compound, symmetry, system, method, remark, result
hexagonal SrAlSn, P-6m2, -, PET-OMat-S (machine-learned potential), -, lowest optical-branch frequency at the BZ center (negative for an imaginary mode) -52.86 cm⁻¹
trigonal V4Si2CN, P-3m1, -, MACE-MPA-0 (machine-learned potential), -, lowest optical-branch frequency at the BZ center (negative for an imaginary mode) 94.53 cm⁻¹
orthorhombic CuZn2Ga, Pmm2, -, HSE06, -, lowest optical-branch frequency at the BZ center (negative for an imaginary mode) 75.33 cm⁻¹
triclinic Cd4Zn2Se2Te3S, P1, -, MACE-MPA-0 (machine-learned potential), -, lowest optical-branch frequency at the BZ center (negative for an imaginary mode) 37.11 cm⁻¹
trigonal BaV2F6, P-31m, -, PBEsol, not the ground state, lowest optical-branch frequency at the BZ center (negative for an imaginary mode) 74.05 cm⁻¹
tetragonal NaAg4Br5, I4/mmm, -, PBEsol, -, lowest optical-branch frequency at the BZ center (negative for an imaginary mode) 19.22 cm⁻¹; ⟨ε∞⟩ 5.704; mean long-wavelength refractive index 2.388; birefringence Δn (ne − no) -0.026
rhombohedral B3AlAsSb3, R3m, -, PBEsol, -, lowest optical-branch frequency at the BZ center (negative for an imaginary mode) 45.40 cm⁻¹
cubic Ba2ZnPb, Fm-3m, -, r2SCAN, -, lowest optical-branch frequency at the BZ center (negative for an imaginary mode) 51.96 cm⁻¹
monoclinic PbBr3, C2/m, +2.25% shear strain between [100] and [010], rev-vdW-DF2, -, lowest optical-branch frequency at the BZ center (negative for an imaginary mode) 24.79 cm⁻¹
rhombohedral PtNi, R-3m, on the lattice of CuNi, PBEsol, -, lowest optical-branch frequency at the BZ center (negative for an imaginary mode) 171.3 cm⁻¹
trigonal InAl3As3Sb, P3m1, -, PET-OMat-S (machine-learned potential), -, "lowest optical-branch frequency at the BZ center (negative for an imaginary mode) 41.11 cm⁻¹; lattice thermal conductivity (κxx + κyy + κzz)/3 at room temperature 18.41 W/mK; in-plane (⊥ c) lattice thermal conductivity at room temperature 21.96 W/mK; c-axis component of the lattice thermal conductivity tensor at room temperature 11.32 W/mK; mean phonon thermal conductivity κph at room temperature, excluding phonon-isotope scattering 18.50 W/mK"
HfTi2ZrN4, P3m1, -, PBEsol, -, lowest optical-branch frequency at the BZ center (negative for an imaginary mode) 115.2 cm⁻¹; phonon resistivity ρph perpendicular to c at room temperature 34.02 μΩ cm; c-axis resistivity due to electron-phonon scattering at room temperature 10.06 μΩ cm; e-ph coupling constant 0.398; electron mean free path at room temperature 7.362 nm
rhombohedral VS2, R3m, -, rVV10, -, lowest optical-branch frequency at the BZ center (negative for an imaginary mode) 197.2 cm⁻¹
TiCuAl2, P4/mmm, on the lattice of ScCuAl2, HISS, -, lowest optical-branch frequency at the BZ center (negative for an imaginary mode) 113.1 cm⁻¹
BeCu2PbS4, I-42m, -, SevenNet-0 (machine-learned potential), -, lowest optical-branch frequency at the BZ center (negative for an imaginary mode) 62.51 cm⁻¹
Fe5Ni3, R32, -, PET-OMat-S (machine-learned potential), -, lowest optical-branch frequency at the BZ center (negative for an imaginary mode) 94.26 cm⁻¹
orthorhombic InGa3Al2As6, Pmm2, -, r2SCAN, -, "lowest optical-branch frequency at the BZ center (negative for an imaginary mode) 52.32 cm⁻¹; lattice thermal conductivity (κxx + κyy + κzz)/3 at room temperature 21.54 W/mK; mean phonon thermal conductivity κph at room temperature, excluding phonon-isotope scattering 21.75 W/mK"
tetragonal ZnInGaTe4, I-4, -, PET-OMAD-S (machine-learned potential), -, lowest optical-branch frequency at the BZ center (negative for an imaginary mode) 51.96 cm⁻¹
trigonal C6H10O3, P3_2, at 8 GPa, r2SCAN+D3(BJ), -, lowest optical-branch frequency at the BZ center (negative for an imaginary mode) 63.12 cm⁻¹
tetragonal AuCuIn4, P4/mmm, -0.5% biaxial strain in the (110) plane, HSE06, -, lowest optical-branch frequency at the BZ center (negative for an imaginary mode) 65.26 cm⁻¹
hexagonal ZrPtAl, P-62m, -, PBEsol, -, lowest optical-branch frequency at the BZ center (negative for an imaginary mode) 98.66 cm⁻¹
rhombohedral Zn4S3Te, R3m, -, r2SCAN, -, lowest optical-branch frequency at the BZ center (negative for an imaginary mode) 42.05 cm⁻¹
tetragonal BaMgSb, I4/mmm, -, PBEsol, -, lowest optical-branch frequency at the BZ center (negative for an imaginary mode) 52.19 cm⁻¹
trigonal InAl3N3P, P3m1, -, r2SCAN, -, lowest optical-branch frequency at the BZ center (negative for an imaginary mode) 89.85 cm⁻¹
rhombohedral Cs4BeAs2, R-3m, -, MACE-MPA-0 (machine-learned potential), -, lowest optical-branch frequency at the BZ center (negative for an imaginary mode) 25.78 cm⁻¹
gupeiite (Fe3Si), -, -1.2% uniaxial strain along [110], PBEsol, -, lowest optical-branch frequency at the BZ center (negative for an imaginary mode) 264.6 cm⁻¹
tetragonal Sc3Cu2Zn, P4/mmm, +1% uniaxial strain along [110], HSE06, -, lowest optical-branch frequency at the BZ center (negative for an imaginary mode) 102.0 cm⁻¹
hexagonal Co3N, -, -0.75% biaxial strain in the (11-20) plane, PBEsol, -, lowest optical-branch frequency at the BZ center (negative for an imaginary mode) 150.9 cm⁻¹
D019 Ti3Ga, -, -, HSE06, -, lowest optical-branch frequency at the BZ center (negative for an imaginary mode) 151.3 cm⁻¹
monoclinic MgHgS2, C2/m, -, r2SCAN, -, lowest optical-branch frequency at the BZ center (negative for an imaginary mode) 41.05 cm⁻¹
tetragonal BaMnGa2Ge, P4/mmm, -1.2% biaxial strain in the (100) plane, MACE-MPA-0 (machine-learned potential), -, lowest optical-branch frequency at the BZ center (negative for an imaginary mode) 56.00 cm⁻¹
cubic HfCuZn2, F-43m, -, PBEsol, -, lowest optical-branch frequency at the BZ center (negative for an imaginary mode) 147.2 cm⁻¹; e-ph coupling constant 0.401; electron mean free path at room temperature 7.179 nm